Simulation summary

- Ir1 Ti1 (Cmmm, no. 65): MACE-MPA-0 (machine-learned potential) shear modulus (Hill average) 64.21 GPa, Young's modulus (Hill average) 175.4 GPa, Poisson's ratio (Hill average) 0.366, longitudinal speed of sound in a polycrystal 4.774 km/s, transverse speed of sound in a polycrystal 2.193 km/s, elastic Debye temperature 298.8 K
- Br4 F2 Hf1 Rb2 (C2/m, no. 12): r²SCAN+rVV10 shifted to the HSE06 gap refractive index at 589 nm (at 51° from c) 1.69, refractive index at 589 nm (at 38° from a) 1.84, refractive index at 589 nm (along b) 1.85
- Ba1 S4 Sc3 (R-3m, no. 166): DFT (r2SCAN) volume 20.5 Å³/atom
- La3 Pd1 Zn2 (P4/mmm, no. 123): DFT (r2SCAN) elastic constant (C11) 85.1 GPa, elastic constant (C12) 44.3 GPa, elastic constant (C13) 43.2 GPa, elastic constant (C33) 74.5 GPa, elastic constant (C44) 14.7 GPa, elastic constant (C66) 30.5 GPa
- Co5Ni2Pt5 (P-1): DFT (r2SCAN) density 14.85 g/cm³, energy above competing phases 14 meV/atom, cohesive energy 5.23 eV/atom, states at Fermi level 0.66 per eV per atom
- La2CuPtO6 (P21/c): DFT (r2SCAN) site moments (Cu) 0.63 μB, site moments (Pt) 0.04 μB
- Ag1 Sb1 Sr1 (P21/m, no. 11), antimony-121 Mössbauer spectra: r²SCAN+rVV10 mean isomer shift against InSb 1.28 mm/s
- beta-Sn (I41/amd, no. 141): DFT (r2SCAN) reflectance (450 nm) 86 %, reflectance (550 nm) 85 %, reflectance (633 nm) 83 %, reflectance (650 nm) 82 %
- N2 W1 Zn1 (P63/mmc, no. 194), native W interstitial: r²SCAN with HSE06 band edges (remark: further charges may be stable) emission width at 300 K (hole capture at charge +1) 0.26 eV
- Au2 Pd1(10-11) slab (R-3m, no. 166), 3.7 Å thick: DFT (r2SCAN) work function 5.10 eV
- Se (C2221, no. 20): r²SCAN and r²SCAN+rVV10 (remark: signs depend on the cell's orientation) electrons' part of the Pockels coefficient (r63) -3.27 pm/V, electrons' part of the Pockels coefficient (r41) -2.57 pm/V, electrons' part of the Pockels coefficient (r52) -2.17 pm/V
- SiP (R-3m), at 1.5 GPa: PBEsol+D3(BJ) lowest optical phonon at the zone centre (negative if imaginary) 101.2 cm⁻¹
- Au1 Pd1 Sb2 (P-3m1, no. 164), under an applied pressure of 2 GPa: hybrid DFT (HSE06) density of states within about 0.2 eV of the Fermi level 0.323 states/eV per atom, mean Fermi velocity 9.117 10⁵ m/s
- SrCuSi (P63/mmc): DFT (PBEsol) lowest optical phonon at the zone centre (negative if imaginary) 83.85 cm⁻¹
- Hf2V2C3 (C2/m), (001) surface, 5.0 Å film: DFT (PBEsol) mean distance to the nearest neighbour 2.045 Å, distance between the film's outermost nuclei 3.224 Å, shortest distance between two atoms 1.923 Å
- GaAl3N4 (Pm), Mg on Ga's site, in the growth that favours it most: r²SCAN with HSE06 band edges (remark: further charges may be stable) formation energy with Fermi level at valence band top (charge 0) 2.05 eV, formation energy with Fermi level at valence band top (charge -1) 3.04 eV